When monoclinic C8H12CaN2O8 in No. 14 is calculated with r²SCAN+rVV10, the electron effective mass is 3.80 m0.